Mg2Si2AsP3 (C2) by derived from diffusion Monte Carlo on cohesion (with LDA's fixed nodes) and from the RPA on formation and cohesion (on r2SCAN's orbitals) -> cohesive energy missed by the RPA 0.15 eV per atom
Ca2BaP2 (P-3m1) by derived from diffusion Monte Carlo on cohesion (with LDA's fixed nodes) and from the RPA on formation and cohesion (on r2SCAN's orbitals) -> cohesive energy missed by the RPA 0.19 eV per atom